compound, symmetry, case, method, remark, result
AsCaCu, No. 194, "La substituting for Ca (LaCa), growth conditions giving the lowest defect formation energy", r2SCAN with HSE06 band edges, -, defect formation energy E^f for a mid-gap Fermi level 1.00 eV
Y3PtAl3, C2/m, -, r2SCAN meta-GGA, -, elastic modulus c46 12.0 GPa
melt-quenched amorphous Si₀.₆₅Al₀.₂₁B₀.₁₄O₁.₈₂₅, -, -, r2SCAN+rVV10, a learned potential made the glass; the cells have voids, ε∞ 2.22; static dielectric constant ε0 4.16
ordered Pb₃SnSe₃.₅Te₀.₅, No. 6, "Sb substituting for Se (SbSe) (site 4 of 7), 1 of 14 replaced", DFT-LDA, doubtful: it includes the strain energy of another functional's geometry, substitutional energy 1.4 eV